DFT results

Q: What does r²SCAN+U give for KNaFeAlO4 (P4_1)?
A: The total spin moment is 0.00 μB/formula unit.